## Zr2Ir (space group I4/mcm)
PBEsol + spin-orbit coupling results
superconducting temperature at other mu star (0.10): 16 K
superconducting temperature at other mu star (0.16): 13 K

## Ti4CN (space group P2_1/c, no. 14)
r²SCAN results
superconducting temperature at other mu star (0.10): 0.57 K
superconducting temperature at other mu star (0.16): 0.00 K

## Al2Pt3Sr (space group P6/mmm, no. 191)
PBEsol + spin-orbit coupling results
superconducting temperature at other mu star (0.10): 0.00 K
superconducting temperature at other mu star (0.16): 0.00 K

## body-centered cubic vanadium
r²SCAN results
superconducting temperature at other mu star (0.10): 28 K
superconducting temperature at other mu star (0.16): 22 K